First-principles data

magnesium scandium sulfide (space group P2/m, no. 10) by r2SCAN -> conventional cell volume (Z = 1) 141.7 Å³
BaN2Zr (space group R-3m, no. 166) by PBEsol -> conventional cell volume (hexagonal axes) 186.8 Å³, number of atoms in the cell 12, volume per atom 15.57 Å³
Zr (space group Fm-3m) by EAM (force field) -> conventional cell volume 93.06 Å³, number of atoms in the cell 4
Al4As3GaSb2 (space group R3m, no. 160) by LDA -> conventional cell volume (hexagonal axes) 737.8 Å³, number of atoms in the cell 30
Cu2P2Zr (space group P-3m1, no. 164) by r2SCAN -> conventional cell volume (Z = 1) 77.02 Å³
CrCuO5P (space group C2/c, no. 15) by PBE+U -> conventional cell volume (32 atoms) 349.4 Å³
Ba4Mn3O12Yb (space group R-3m, no. 166) by r2SCAN+U -> conventional cell volume (hexagonal axes) 818.4 Å³, number of formula units Z 3
palladium monosilicide (space group P213, no. 198) by PBEsol -> conventional cell volume (Z = 4) 112.0 Å³